Computed values

According to r2SCAN+rVV10 with dielectric-dependent hybrid r2SCAN band edges, an I-42d copper indium sulfide (110)/F-43m gallium phosphide (110) stack (remark: this method missed its lab check) has a conduction-band offset (CuInS2 minus GaP) of -1.06 eV. According to r2SCAN+rVV10 with HSE06 band edges, a F-43m cadmium sulfide (100)/F-43m cadmium selenide (100) stack, fit 4 (remark: this method missed its lab check) has a conduction-band offset (CdS minus CdSe) of 0.21 eV. According to r2SCAN+rVV10 with HSE06 band edges, F-43m CdS(110) on I-42d CuAlTe2(110) (remark: this method missed its lab check) has a conduction-band offset (CdS minus CuAlTe2) of -1.42 eV. At the r2SCAN+rVV10 with dielectric-dependent hybrid r2SCAN band edges level, a F-43m indium arsenide (110)/I-42d copper indium telluride (110) stack (remark: this method missed its lab check) shows a conduction-band offset (InAs minus CuInTe2) of -0.81 eV. At the r2SCAN+rVV10 with HSE06 band edges level, a F-43m gallium nitride (110)/F-43m silicon carbide (110) stack (remark: this method missed its lab check) shows a conduction-band offset (GaN minus SiC) of -0.09 eV. As measured, the interface of SiC with GaN has a conduction band offset of 0.62 eV (in size, on 6H-SiC, type-II). According to r2SCAN+rVV10, a F-43m zinc selenide (110)/Fd-3m germanium(110) stack (remark: this method missed its lab check) has a conduction-band offset (ZnSe minus Ge) of 0.05 eV. In experiments on the interface of Ge with ZnSe, the conduction band offset is 0.51 eV (ZnSe's edge is the higher, average of several measurements, amorphous and crystalline Ge, photoemission). According to r2SCAN+rVV10 with dielectric-dependent hybrid r2SCAN band edges, an I-42d zinc tin arsenide (100)/I-42d cadmium tin arsenide (100) stack, fit 2 (remark: not checked against measurements) has a conduction-band offset (ZnSnAs2 minus CdSnAs2) of 0.46 eV.